{"compound": "Y2IrO5", "space_group": "P-1, #2", "method": "r2SCAN meta-GGA", "conventional cell volume (16 atoms) [Å³]": 208.2}
{"compound": "InAlAsSb", "space_group": "P3m1, #156", "method": "BLYP", "conventional cell volume [Å³]": 126.2, "number of atoms in the cell": 4}
{"compound": "Y2(OH)2F4·3H2O", "space_group": "C2/m", "method": "r2SCAN+rVV10", "conventional cell volume [Å³]": 693.9, "number of formula units Z": 4}
{"compound": "TiV2C", "space_group": "Cmcm", "method": "r2SCAN meta-GGA", "conventional cell volume (16 atoms) [Å³]": 183.2, "volume per atom [Å³]": 11.45}
{"compound": "BiFe7(PO4)8", "space_group": "P1, #1", "method": "r2SCAN+U", "conventional cell volume [Å³]": 741.6, "number of formula units Z": 1}
{"compound": "Ru6Al5As", "space_group": "Immm, #71", "method": "r2SCAN meta-GGA", "conventional cell volume [Å³]": 318.5, "number of formula units Z": 2}
{"compound": "SnGe3P4", "space_group": "R-3m, #166", "method": "rev-vdW-DF2", "conventional cell volume (hexagonal axes, 48 atoms) [Å³]": 1109}
{"compound": "Eu(OH)2Br", "space_group": "P21/m, #11", "method": "r2SCAN+rVV10", "conventional cell volume [Å³]": 154.3, "number of formula units Z": 2}
{"compound": "MnAl2Cl8", "space_group": "C2/c, #15", "method": "r2SCAN+U+rVV10", "conventional cell volume [Å³]": 1121, "number of atoms in the cell": 44, "volume per atom [Å³]": 25.48}
{"compound": "TaNbSe", "space_group": "P4mm, #99", "method": "r2SCAN+D3(BJ)", "conventional cell volume (6 atoms) [Å³]": 112.3}
{"compound": "BaPtCuGa", "space_group": "R3m", "method": "r2SCAN meta-GGA", "conventional cell volume (hexagonal axes, Z = 3) [Å³]": 280.1, "volume per atom [Å³]": 23.34}
{"compound": "TiO2", "space_group": "P3121, #152", "method": "DFT (PBE)", "conventional cell volume [Å³]": 181.4, "number of atoms in the cell": 9, "volume per atom [Å³]": 20.15}